Compound & Symmetry & System & Theory & Bulk modulus [GPa] \\
\hline
PtPdTe2Se2 & P2 & 2 + 2 superlattice & PET-MAD-S 1.6 (machine-learned potential) & 35 \\
LaAgPb$_{2}$ & P4/nmm & - & PET-OMAD-S (machine-learned potential) & 51 \\